| Formula | Space group | Method | Remark | Result |
|---|---|---|---|---|
| Cu11O8(AsO4)2 | P-1 | r²SCANh | - | cell volume V 311.2 Å³; number of formula units Z 1 |
| Cr2TaHfC4 | P2/m | DFT (PBEsol) | not the ground state | cell volume V (8 atoms) 79.76 Å³ |
| InAuSb | F-43m | DFT (PBEsol) | - | cell volume V 295.6 Å³; number of formula units Z 4; volume per atom 24.63 Å³ |
| chalcopyrite CuBSe2 | I-42d | r²SCAN+rVV10 | - | cell volume V (Z = 4) 267.4 Å³ |
| NbFeRuSn | F-43m | r2SCAN meta-GGA | - | cell volume V 250.1 Å³; number of atoms in the cell 16 |
| CsRhSe2 | R-3m | HSE06 hybrid DFT | - | cell volume V (hexagonal axes) 302.9 Å³; number of formula units Z 3 |
| RbK2GeF8 | P2/m | r2SCAN meta-GGA | - | cell volume V (Z = 1) 191.4 Å³ |
| Li2HgO2 | Amm2 | r2SCAN meta-GGA | - | cell volume V 249.0 Å³; number of atoms in the cell 20 |
| AuVO4 | C2/c | r²SCAN+U | - | cell volume V (24 atoms) 369.4 Å³; volume per atom 15.39 Å³ |
| MgTaNb2 | P4/nmm | r²SCAN+rVV10 | - | cell volume V (8 atoms) 150.7 Å³; volume per atom 18.84 Å³ |
| ScGaAl2N4 | P3m1 | r²SCAN+D3(BJ)-ATM | - | cell volume V 92.32 Å³; number of formula units Z 1 |
| WVN2 | Pmm2 | SevenNet-l3i5 (machine-learned potential) | - | cell volume V (Z = 1) 38.70 Å³; volume per atom 9.675 Å³ |
| Ge2Sb2Se5 | Cm | optB88-vdW | - | cell volume V (Z = 2) 500.8 Å³; volume per atom 27.82 Å³ |
| La3NTeSe | P21/m | DFT (PBEsol) | - | cell volume V (Z = 2) 353.6 Å³ |
| Sc3In3Se4S2 | P-3m1 | r²SCAN+rVV10 | - | cell volume V (12 atoms) 289.0 Å³ |
| Sn4Ge2Si3C3 | Cm | DFT (PBEsol) | - | cell volume V 465.1 Å³; number of formula units Z 2 |
| SrCaAlTaO6 | Pc | r2SCAN meta-GGA | - | cell volume V 229.2 Å³; number of atoms in the cell 20; volume per atom 11.46 Å³ |
| ordered Mg0.25Zn0.75Se0.5Te0.25S0.25 | Cm | PBEsol+D3 | - | cell volume V 379.5 Å³; number of atoms in the cell 16 |
| Hf3Ta2Ge3 | P63/mcm | r2SCAN meta-GGA | - | cell volume V 287.4 Å³; number of atoms in the cell 16; volume per atom 17.96 Å³ |
| PdGe2 | I4/mcm | r2SCAN meta-GGA | - | cell volume V (12 atoms) 201.8 Å³; volume per atom 16.82 Å³ |
| ordered Cd0.5Hg0.5S | Ima2 | DFT (PBEsol) | - | cell volume V 803.2 Å³; number of atoms in the cell 32; volume per atom 25.10 Å³ |
| LaNiN | P42/mmc | r2SCAN meta-GGA | - | cell volume V 98.64 Å³; number of formula units Z 2 |
| ZrHf2S | Cmcm | r²SCAN+SOC | - | cell volume V (Z = 4) 303.6 Å³ |
| Ni(NO3)2 | I41/a | r²SCAN+U+rVV10 | - | cell volume V 929.5 Å³; number of atoms in the cell 72 |